compound & space group & method & Néel point [K] & magnetic transition temperature (MFA) [K] & Curie-Weiss temperature θ$_{CW}$ [K] & total magnon bandwidth W$_{mag}$ [meV] & maximum magnon propagation speed [km s⁻¹] & spin-wave velocity along the slowest direction [km s⁻¹] \\
\hline
C2H6MnO6S & Fddd & r²SCAN+U+rVV10 & 4.9 & 7.7 & -8.8 & 0.82 & 0.59 & 0.24 \\